According to r2SCAN, hexagonal SrTiGe<sub>3</sub> in P6<sub>3</sub>/mmc has an absorption cross section per unit volume of a small sphere in water from 400 to 700 nm of 12 μm²/μm³ and an absorption cross section per unit volume of a small sphere in water from 700 to 1350 nm of 4.8 μm²/μm³.

At the r²SCAN+rVV10 level, Im-3m Li(111) on I4/mcm Zr2Si(101), fit 4 shows a work per unit area to separate the interface into two free surfaces of 1.85 J/m², a shortest nearest-neighbour distance across the interface of 2.51 angstrom and a work function of Li minus that of Zr<sub>2</sub>Si of -0.453 eV.

According to r2SCAN, Cd2GeSiAs4 in I-4 has a compression modulus of 65 GPa.

According to PBEsol+D3(BJ), triclinic ordered Rb<sub>0.5</sub>K<sub>0.5</sub>AgCl<sub>3</sub> in P-1 (at 2 GPa) has a theoretical bandgap of 0.0 eV.

According to HSE06, a (110) slab of orthorhombic Mg<sub>6</sub>Ge<sub>2</sub>Si in Immm (terminated by 3 Mg, with Ge<sub>2</sub>Si beneath, from the bulk band edges) has a surface ionization potential of 3.3 eV.

According to r²SCAN+rVV10 with HSE06 band edges, F-43m AlP(110) on Pm-3m SrTiO3(100), fit 4 has a valence band offset (AlP relative to SrTiO<sub>3</sub>) of 2.58 eV and a conduction band offset (AlP relative to SrTiO<sub>3</sub>) of 1.51 eV.

At the HSE06+D3(BJ) level, monoclinic As<sub>2</sub>S<sub>3</sub> in P2<sub>1</sub>/m (on the lattice of Sb2S3) (remark: doubtful) shows a strong-absorption edge at α = 10 × 10⁴ cm⁻¹ of 1.562 eV.

According to r2SCAN, a (110) slab of orthorhombic RbTlZnSiTe<sub>4</sub> in I222 (remark: may be polar) has an E<sub>surf</sub> of 0.5 J/m².

According to r2SCAN, monoclinic SnSeO<sub>5</sub> in C2/c (at 1.5 GPa) has a cell parameter a of 6.914 angstrom, a lattice parameter b of 8.700 angstrom, a lattice parameter c of 7.138 angstrom, a volumetric mass density of 4.699 g/cc, a ⟨d<sub>NN</sub>⟩ of 1.731 angstrom and a shortest Sn–X distance (X in the first shell) of 1.929 angstrom.

According to r2SCAN, tetragonal VCrMn in P4mm has a ρλ along the worst axis of 29.1 ×10⁻¹⁶ Ω m² and a current spin polarisation P of 39 %.

According to r2SCAN, hexagonal SrNi<sub>3</sub>Ge<sub>2</sub> in P6<sub>3</sub>/mmc has a 11 component of the elastic stiffness tensor in Voigt notation of 177 GPa, a 12 component of the elastic stiffness tensor in Voigt notation of 127 GPa, a 13 component of the elastic stiffness tensor in Voigt notation of 43.0 GPa, a 33 component of the elastic stiffness tensor in Voigt notation of 152 GPa and a 44 component of the elastic stiffness tensor in Voigt notation of 42.5 GPa.

At the PBEsol level, tetragonal GdCdAsO in P4/nmm (-1.6% biaxial strain in the (001) plane) shows a cell parameter a of 4.015 angstrom, a lattice parameter c of 9.106 angstrom, a volumetric mass density of 8.160 g/cc, a ⟨d<sub>NN</sub>⟩ of 2.513 angstrom, a shortest Gd–X distance (X in the first shell) of 2.286 angstrom and a largest Gd–ligand distance in the first coordination shell of 2.286 angstrom.